| Crystal | Symmetry | Functional | Remark | Total magnetic moment per formula unit [μB] |
|---|---|---|---|---|
| Co5Fe2 | No. 12 | DFT (r2SCAN) | - | 14.15 |
| Mn4AgC2As | P-6m2 | vdW-DF-cx | another spin order may be lower | 8.08 |
| Co3PtNi3 | No. 160 | DFT (PBEsol) | another spin order may be lower | 7.10 |
| Cs8Zn3BeTi4O16 | P1 | DFT (r2SCAN) | - | 0.00 |
| CaNi3Cu2 | No. 191 | revTPSS | - | 0.00 |
| Cs2RuF2I2Br2 | No. 69 | DFT (PBEsol) | another spin order may be lower | 2.00 |
| InAsSe3 | No. 156 | r2SCAN+rVV10 | - | 0.00 |
| TlInTe | No. 164 | DFT (PBEsol) | - | 0.00 |
| La2FeAlO6 | P4/mmm | WC | doubtful; another spin order may be lower | 2.50 |
| Mg2CdZnS4 | No. 31 | hybrid DFT (HSE06) | - | 0.00 |
| Hf4SiC2 | No. 63 | DFT (r2SCAN) | - | 0.00 |
| SbFeAl2O6 | No. 146 | DFT (r2SCAN) | - | 0.00 |
| Cs2KNpCl6 | No. 166 | r2SCAN+rVV10 | - | 4.0 |
| Cs3MnCo2F9 | P63/mmc | DFT (r2SCAN) | - | 0.00 |
| NaLa2RuO6 | No. 12 | BLYP | not the ground state | 3.0 |
| Ca3SnSe4 | No. 166 | DFT (r2SCAN) | - | 0.00 |
| Cu2ZnSiTeS3 | No. 8 | DFT (r2SCAN) | - | 0.00 |
| hexagonal OsB2 | - | DFT (PBEsol) | - | 0.00 |
| V2HfMoO8 | No. 65 | DFT (LDA) | another spin order may be lower | 3.84 |
| Mn3Ir | No. 11 | DFT (r2SCAN) | - | 0.00 |
| Ta5CuC4 | No. 194 | DFT (r2SCAN) | - | 0.00 |
| BiPtSbO6 | No. 149 | r2SCAN+rVV10 | - | 0.00 |
| VZr4S6Se4 | No. 156 | rVV10 | another spin order may be lower | 1.1 |
| Fe6Al2N | No. 123 | HLE17 | another spin order may be lower | 13.54 |
| Zr5Sn3P | P63/mcm | DFT (r2SCAN) | - | 0.00 |
| SrIrZn | Cmcm | DFT (r2SCAN) | - | 0.00 |
| ThPt3 | No. 194 | DFT (PBEsol) | - | 0.00 |
| petříčekite (CuSe2) | - | DFT (r2SCAN) | - | 0.00 |
| HfMnW | No. 74 | DFT (PBE) | other calculations of this phase find no net moment | 0.74 |
| Fe3Rh4Ge | No. 123 | DFT (r2SCAN) | - | 3.89 |
| CdCl2-type MnCl2 | - | r2SCAN+U+rVV10 | - | 0.00 |
| perovskite NaUO3 | - | r2SCAN+U | - | 0.00 |